DFT results

DFT (PBEsol) run on Ga2AlN3 (gallium aluminum nitride) (space group #156), (0001) biaxial strain, ε = +1% finished: volume per atom = 11 Å3/atom
DFT (r2SCAN) run on Sc3RhSi3 (scandium rhodium silicide) (space group #12) finished: volume per atom = 17 Å3/atom
DFT (r2SCAN) run on FePd6Pt5 (space group Immm) finished: volume per atom = 15 Å3/atom
r²SCAN+U run on Rb2VOF4 (space group #33) finished: volume per atom = 16 Å3/atom
DFT (PBEsol) run on Nb5Hf (space group C2/m) finished: volume per atom = 18 Å3/atom
r²SCAN+rVV10 run on Ba6As3IBr2 (space group #12) finished: volume per atom = 39 Å3/atom
r²SCAN+U run on CuRhAsO6 (space group #9) finished: volume per atom = 10 Å3/atom
r²SCAN+rVV10 run on Rb2ZnTe2 (rubidium zinc telluride) (space group #132) finished: volume per atom = 38 Å3/atom